Calculated properties

V2Ru5GaB2 in P4/mbm, #127 by r²SCAN => electronic DOS at the Fermi energy 0.46 per eV per atom
C11H8O4 in P-1 by r²SCAN+rVV10 => NN C–H separation 1.08 angstrom, NN C–O separation 1.21 angstrom, C–C nearest-neighbor distance 1.37 angstrom
non-crystalline Y0.28Zr0.27Hf0.24Al0.21O1.755 by r²SCAN (remark: a learned potential made the glass) => total dielectric constant (electronic + ionic) 17.181
TmZn in Pm-3m by r²SCAN (remark: metallic, and in good metals electrons carry most of the heat) => B/G ratio 1.74, v_l 3.73 km s⁻¹, sound velocity v_T (shear mode) 2.13 km s⁻¹, mean sound velocity v_m 2.37 km s⁻¹, Debye temperature (Θ_D) 254 K, κ_ph,min 0.58 W/m-K